Calculated properties

With DFT-r2SCAN, we obtain for Pb3RuO7 in Cmmm a total magnetic moment per formula unit of 0.00 μB.

With DFT-PBE, we obtain for ZrOSe in Pnma a net magnetic moment of 0.00 μB per formula unit.

Calculations on FeRh4Zn2Sn in P4/mmm with v2-sregTM yield a net moment of 4.43 μB/formula unit.

Calculations on Co3RuLi4O8 in R-3m with DFT-PBE (remark: another spin order may be lower) yield a total magnetic moment of 1.00 μB/formula unit.